First-principles data

CsRu₃O₆ (P2₁/m), (0 0 1) surface, slab: large by r2SCAN => CO adsorption energy using the regularized-restored SCAN (r²SCAN) functional -0.23 eV